Compound, Symmetry, Case, Functional, Result
TeSe2O6 (111) surface, "Pa-3, No. 205", -, r²SCAN+rVV10, surface ionization energy 5.4 eV
zinc-blende MnSe, F-43m, "(110) surface, ending in MnSe over MnSe, from the bulk band edges", r2SCAN meta-GGA, surface ionization energy 6.1 eV
Sr2Mg(BO3)2, C2/m, "(20-1) surface, ending in O (out of BO) over B (out of BO) and Sr, from the bulk band edges", HSE06 hybrid DFT, surface ionization energy 7.8 eV
CoNb2O6, Pbcn, "(100) surface, ending in half a plane of Co over O, from the bulk band edges", HSE06 hybrid DFT, surface ionization energy 5.8 eV
Ni2Mn3O8, C2/m, (100) surface, r²SCAN+U+rVV10, surface ionization energy 5.9 eV
ordered Cd0.2Zn0.8Se0.8S0.2 (010) surface, "Imm2, No. 44", "top layer Zn, then Se, Se, Zn and CdS, from the bulk band edges", HSE06 hybrid DFT, surface ionization energy 6.3 eV
LaCoN3 (010) surface, "C2/m, No. 12", d_slab = 6.0 Å, r2SCAN meta-GGA, surface ionization energy 2.5 eV
Sr2BiGaO6 (110) surface, "I4/m, No. 87", "top layer half a layer of Sr2O2, then O, from the bulk band edges", r2SCAN meta-GGA, surface ionization energy 5.2 eV
ordered Sc0.5Al0.5N, -, "thin film exposing the (001) face, ~8 Å thick ({100} of the parent cubic lattice), outermost Sc replaced by In", HSE12, ionization potential 3.6 eV
Y2SiO5 (100) surface, "P2_1/c, No. 14", "top layer O, then YO, from the bulk band edges", r2SCAN meta-GGA, surface ionization energy 6.2 eV
Na2Mo3Te4 (100) surface, "P-1, No. 2", -, r²SCAN+rVV10, surface ionization energy 3.4 eV
Li3Ba2TaN4 (10-1) surface, "C2/c, No. 15", "top layer Ba, then N, from the bulk band edges", r2SCAN meta-GGA, surface ionization energy 1.9 eV
Pb2CdSn2S5 (11-20) surface, "R-3m, No. 166", d_slab = 6.1 Å, HSE03, surface ionization energy 4.6 eV
Ba3V2Se8 (01-15) surface, "R-3m, No. 166", "top layer 3 Se, then Se, from the bulk band edges", HSE06 hybrid DFT, surface ionization energy 5.5 eV
W2MoSe6 (0001) surface, "P3m1, No. 156", "top layer Se, then W, Se and Se, from the bulk band edges", HSE06 hybrid DFT, surface ionization energy 5.3 eV
beta-SnF2, P212121, "(101) surface, ending in Sn over F, from the bulk band edges", HSE06 hybrid DFT, surface ionization energy 6.2 eV
InGa2P3 (100) surface, "C2, No. 5", d_slab = 5.9 Å, r²SCAN+D3(BJ)-ATM+SOC, surface ionization energy 5.4 eV
AgCuGa2O4 (10-11) surface, "P-6m2, No. 187", "top layer half a layer of Ga, then O, from the bulk band edges", r2SCAN meta-GGA, surface ionization energy 4.3 eV
Ca2ScTaO6 (010) surface, "P2_1/m, No. 11", "top layer 2 O, then ScTa, from the bulk band edges", HSE06 hybrid DFT, surface ionization energy 7.0 eV
HgCdTe2, R3m, "(11-20) surface, ending in HgCdTe2 over HgCdTe2, from the bulk band edges", r²SCAN+rVV10, surface ionization energy 5.2 eV
Ca4Bi2O9 (0001) surface, "P-3c1, No. 165", -, r2SCAN meta-GGA, surface ionization energy 4.5 eV
beta-TcCl3, -, "two-dimensional crystal, number of layers: 3", HSE06+D3(BJ), surface ionization energy 6.4 eV
SrZnAsF, P4/nmm, "(102) surface, ending in ZnF over As, from the bulk band edges", r2SCAN meta-GGA, surface ionization energy 3.7 eV
hexagonal diamond Si (10-11) surface, "P6_3/mmc, No. 194", H-capped slab of thickness 7.3 Å, DFT (PBEsol), surface ionization energy 4.7 eV